Computed values

Task: estimate the r²SCAN result for the (111) surface of L12 FeNi3 (Pm-3m) (ending in FeNi3 over FeNi3).
Answer: electron work function 5.0 eV

Task: estimate the r²SCAN result for the (0001) surface of Nb2Mn3Ni (P63/mmc) (ending in Nb over 3 Mn).
Answer: electron work function 3.3 eV

Q: What does r2SCAN+rVV10 give for a (110)-oriented AgPb<sub>3</sub> surface (P4/mmm, No. 123)?
A: The electron work function is 4.0 eV.

Q: What does HSE give for a (001)-oriented OsAl<sub>2</sub> surface (I4/mmm, No. 139) (t<sub>film</sub> = 4.1 Å)?
A: The electron work function is 3.4 eV.

Q: What does r²SCAN give for a (101)-oriented La<sub>3</sub>Co<sub>2</sub>B<sub>2</sub>N<sub>3</sub> surface (I4/mmm, No. 139) (La-terminated, with N and La beneath)?
A: The electron work function is 1.8 eV.

Q: What does HSE give for a (110)-oriented Fe<sub>5</sub>Pt<sub>4</sub>Pd surface (P2/m, No. 10) (t<sub>film</sub> = 9.2 Å)?
A: The electron work function is 4.6 eV.

Task: estimate the r²SCAN result for a (10-11)-oriented shandite-type Pd<sub>3</sub>Pb<sub>2</sub>Se<sub>2</sub> surface (terminated by a half layer of PdPb, with Se beneath).
Answer: electron work function 4.6 eV

Task: estimate the r²SCAN result for the (100) surface of cubic perovskite BaMoO3 (Pm-3m) (ending in MoO2 over BaO).
Answer: electron work function 3.5 eV

Q: What does r²SCAN give for a (11-20)-oriented Fe<sub>2</sub>Si surface (P-62m, No. 189) (terminated by 2 Fe, with Fe beneath)?
A: The electron work function is 4.5 eV.

Task: estimate the r²SCAN result for a (311)-oriented MgMn<sub>2</sub>Zn surface (Fm-3m, No. 225).
Answer: electron work function 3.7 eV

Q: What does r²SCAN give for the (10-17) surface of Mo2O3 (R-3c)?
A: The electron work function is 4.8 eV.

Task: estimate the r²SCAN result for a (10-10)-oriented TiMoC<sub>2</sub> surface (P6<sub>3</sub>/mmc, No. 194).
Answer: electron work function 4.1 eV

Q: What does r²SCAN give for a (110)-oriented Ba<sub>2</sub>Ga<sub>3</sub>Sn surface (Fmmm, No. 69)?
A: The electron work function is 3.1 eV.

Q: What does HSE give for a (100)-oriented SrMgPd<sub>2</sub>Ga surface (I-4m2, No. 119) (t<sub>film</sub> = 6.3 Å)?
A: The electron work function is 3.6 eV.

Q: What does r²SCAN give for a (10-11)-oriented BaHgSn surface (P6<sub>3</sub>/mmc, No. 194) (terminated by a half layer of Ba, with Hg beneath)?
A: The electron work function is 2.6 eV.

Task: estimate the r²SCAN result for a (101)-oriented Ru<sub>2</sub>ZnO<sub>6</sub> surface (P4<sub>2</sub>/mnm, No. 136) (t<sub>film</sub> = 8.1 Å).
Answer: electron work function 6.5 eV

Task: estimate the mBEEF result for the (001) surface of ZrPdSb (Pnma) (7.9 Å film).
Answer: electron work function 3.8 eV

Task: estimate the r²SCAN result for a (111)-oriented Rh<sub>2</sub>CuGa surface (Fm-3m, No. 225) (Rh-terminated, with Cu beneath).
Answer: electron work function 4.7 eV

Task: estimate the r²SCAN result for the (01-12) surface of Pt3B2 (R-3c) (ending in Pt over B).
Answer: electron work function 5.3 eV

Task: estimate the r2SCAN+rVV10 result for a (11-2)-oriented In<sub>2</sub>Sn surface (C2/m, No. 12).
Answer: electron work function 4.1 eV

Task: estimate the r²SCAN result for a (110)-oriented Nb<sub>3</sub>B<sub>2</sub> surface (P4/mbm, No. 127) (terminated by a half layer of Nb, with Nb beneath).
Answer: electron work function 3.6 eV
In the lab, Nb3B2 (P4/mbm) shows a work function of 3.3 eV (thermionic emission).

Q: What does r²SCAN give for a (001)-oriented NaMo<sub>2</sub>O<sub>5</sub> surface (P-1, No. 2)?
A: The electron work function is 3.1 eV.

Task: estimate the r²SCAN result for a (10-10)-oriented Ti<sub>6</sub>Al<sub>2</sub>N surface (P-3m1, No. 164) (TiAl-terminated, with 2 Ti beneath).
Answer: electron work function 4.2 eV

Q: What does HLE17 give for a (110) slab of RhPt<sub>4</sub> (~9 Å thick ({210} of the parent cubic lattice), outermost Pt replaced by Co) (remark: doubtful)?
A: The electron work function is 5.2 eV.